First-principles data

La2GeP (Cmcm, #63); r2SCAN+rVV10; bulk modulus 72 GPa
Co10TiTa (Pmmm, #47); SevenNet-0 (machine-learned potential); bulk modulus 180 GPa
PtHfSi (P2_1/m, #11); PET-OMat-S (machine-learned potential); bulk modulus 187 GPa
KIrCl6 (F-43m); r2SCAN+rVV10; bulk modulus 17 GPa
Ca3Cu7Zn2 (R-3m); DFT (r2SCAN); bulk modulus 80 GPa
Pt5Au (P-62m), on the lattice of Pt5Cu; SevenNet-l3i5 (machine-learned potential); bulk modulus 288 GPa
Pt2V3Ta3 (R32, #155); DFT (r2SCAN); bulk modulus 224 GPa
BeLiAs (P6_3mc, #186); DFT (PBEsol); bulk modulus 74 GPa
ZnMoV2 (P4/mmm, #123); DFT (r2SCAN); bulk modulus 161 GPa
Fe2Mn2Ti2GeSi (P-4m2, #115); DFT (r2SCAN); bulk modulus 127 GPa
NiMoP2 (P6_3/mmc, #194); DFT (r2SCAN); bulk modulus 200 GPa
Nb6C2ON3 (Cm, #8); DFT (PBEsol); bulk modulus 287 GPa
AuCoS2 (R-3m); PET-OMat-S+D3(BJ) (machine-learned potential); bulk modulus 109 GPa
CoAg2Sr2O2S2 (I4/mmm, #139); MACE-MPA-0 (machine-learned potential); bulk modulus 57 GPa
CdPdBa (P4/nmm, #129); DFT (PBEsol); bulk modulus 36 GPa
ZnWO4 (P21/c); DFT (r2SCAN); bulk modulus 185 GPa [expt.: ZnWO4 (wolframite, P2/c): bulk modulus 145 GPa]
AuPdCa2 (P4/mmm, #123); DFT (r2SCAN); bulk modulus 58 GPa
Cr2PO4I (P2_1/c, #14); r2SCAN+U; bulk modulus 88 GPa
Cr4MoTi (F-43m, #216); DFT (r2SCAN); bulk modulus 244 GPa
BaCd2Pd (Cmcm); PET-OMat-S (machine-learned potential); bulk modulus 32 GPa
CaSe2O5 (Pbcn); DFT (r2SCAN); bulk modulus 45 GPa
BiCsCl14 (P1, #1); r2SCAN+rVV10; bulk modulus 8 GPa
Ta2BaKO6 (Fm-3m, #225); DFT (PBEsol); bulk modulus 201 GPa
SnTiRh2 (P4/mmm, #123); DFT (r2SCAN); bulk modulus 196 GPa
tetragonal H4NBr; r2SCAN+D3(BJ); bulk modulus 18 GPa [expt.: H4NBr (cubic, Pm-3m): bulk modulus 16.2 GPa (single crystal, 250 K)]
Sb4SiSe8 (F-43m, #216); r2SCAN+rVV10; bulk modulus 37 GPa
lacunar spinel V4AlS8 (F-43m, #216); DFT (r2SCAN); bulk modulus 81 GPa
NpEu2SrO6 (C2/m, #12); DFT (r2SCAN); bulk modulus 97 GPa
ordered Si0.25Ge0.75S2 (I-42m, #121); HSE06+D3(BJ); bulk modulus 37 GPa
RuFe4Nb (F-43m, #216); DFT (r2SCAN); bulk modulus 189 GPa
La6RuRh2Pd (R3); DFT (r2SCAN); bulk modulus 47 GPa
Ga3KO5 (Pna2_1, #33); DFT (r2SCAN); bulk modulus 70 GPa